Q: What does PBEsol give for Pd3Zn8 [C2/m]?
A: The unit-cell volume (Z = 2) is 301.3 Å³.

Task: estimate the r²SCAN result for Sc5Cd4 [P6_3/mcm].
Answer: cell volume V (Z = 2) 405.2 Å³

Task: estimate the PBEsol result for K2Ga2S2TeSe [Pm].
Answer: unit-cell volume 250.4 Å³ and number of formula units Z 1

Task: estimate the r2SCAN+SOC result for Sc3Ir2Cd3 [P-62m].
Answer: unit cell volume (Z = 1) 155.2 Å³ and volume per atom 19.40 Å³

Task: estimate the PBEsol result for Zr4ZnSn [I422].
Answer: cell volume V (Z = 2) 250.7 Å³ and volume per atom 20.90 Å³

Task: estimate the r²SCAN result for BaCaAu2 [P4/mmm].
Answer: unit-cell volume 110.0 Å³ and number of atoms in the cell 4

Q: What does PBEsol give for MgIn5O8 [F-43m]?
A: The unit cell volume (Z = 4) is 757.3 Å³.

Task: estimate the PW91 result for S [C2/m].
Answer: unit-cell volume 112.2 Å³ and number of atoms in the cell 6

Q: What does PBE give for CsTaF6 (caesium hexafluorotantalate) [Fm-3m]?
A: The volume of the unit cell is 984.6 Å³, the number of atoms in the cell is 32 and the volume per atom is 30.77 Å³.

Task: estimate the MACE-MPA-0 (machine-learned potential) result for Mg2LiTlSe4 [Cm].
Answer: volume of the unit cell 446.8 Å³, number of formula units Z 2 and volume per atom 27.93 Å³

Task: estimate the r2SCAN+rVV10 result for CuGaSnS4 [I-4].
Answer: volume of the conventional unit cell 301.1 Å³, number of atoms in the cell 14 and volume per atom 21.51 Å³

Q: What does PBEsol give for shandite-type Ni3Sn2S2 [R-3m]?
A: The volume of the unit cell (hexagonal axes) is 331.9 Å³ and the number of formula units Z is 3.

Task: estimate the HSE03 result for Hf3Ge2 [P4/mbm].
Answer: volume of the conventional unit cell (Z = 2) 188.9 Å³

Q: What does r2SCAN+rVV10 give for Hf3Se2 [I4/mmm]?
A: The cell volume V (10 atoms) is 211.0 Å³ and the volume per atom is 21.10 Å³.

Q: What does r2SCAN+rVV10 give for VMo2 [C2/m]?
A: The volume of the conventional unit cell (Z = 4) is 176.2 Å³.

Task: estimate the PBE result for Ta3Ni3B2P [P-6].
Answer: cell volume (Z = 1) 106.1 Å³ and volume per atom 11.79 Å³

Q: What does r²SCAN give for Os2S5 [C2/m]?
A: The cell volume V is 285.5 Å³ and the number of formula units Z is 2.

Q: What does r²SCAN give for VCo2Ga3 [P4/mmm]?
A: The cell volume V is 75.66 Å³ and the number of formula units Z is 1.

Q: What does r²SCAN give for TiMoRuTe [P4/nmm]?
A: The cell volume V (8 atoms) is 127.4 Å³.

Q: What does r²SCAN give for CdPtSn2O6 [Cmmm]?
A: The unit-cell volume (20 atoms) is 251.8 Å³.

Q: What does BEEF-vdW give for stannite Ag2ZnGeSe4?
A: The cell volume V (Z = 2) is 423.4 Å³ and the volume per atom is 26.47 Å³.

Task: estimate the r2SCAN+D3(BJ)-ATM result for Au6CuAl2 [Fmmm].
Answer: volume of the unit cell 576.2 Å³, number of atoms in the cell 36 and volume per atom 16.01 Å³

Q: What does r2SCAN+rVV10 give for Ga2SbAs [I-42d]?
A: The volume of the conventional unit cell (16 atoms) is 405.0 Å³.

Task: estimate the WC result for Sn4Pb [P-3m1].
Answer: cell volume V 140.3 Å³ and number of formula units Z 1